Crystal	Symmetry	System	Functional	Remark	Result	measured
orthorhombic YFeO3	Pnma	(001) surface	r2SCAN+U	-	surface energy 1.49 J/m2	-
ScSb5Se3Te6	P1	neutral Te-on-Sb antisite (site 2 of 5), 30-atom cell	r2SCAN+D3(BJ)	-	mean outward shift of the defect site's first shell of neighbours 0.067 Å; largest shift of a host atom 0.296 Å	-
Nb2Mo4Zn3C3	C2/c	-	r²SCAN	-	states at the Fermi level 0.46 per eV per atom	-
La2Pd4Cu3(110) slab	Cmce	-	r²SCAN	-	surface energy 1.26 J/m2	-
junction between Pb0.5Ba0.5ZrO3 and LaScO3 (substrate: LaScO3(001))	-	-	a dielectric-dependent hybrid + SOC	this method failed a lab check: barrier for electrons	electron barrier from the first layer into the second 1.606 eV	-
Ba5H4S2	R-3m	-	r2SCAN+rVV10	-	energy of formation -1.20 eV/atom	-
Gd5CoSb2	Pnma	-	r2SCAN+rVV10	-	volume 26.9 Å³/atom	-
claudetite II (As2O3)	-	-	r2SCAN and r2SCAN+rVV10	-	static permittivity 7.2	As2O3 (senarmontite type, Fd-3m): static permittivity = 3.3